Calculated properties

Ac₂Ce₂O₇ (Fd3̄m) by r2SCAN+rVV10 -> unit-cell volume (Z = 8) 1465 Å³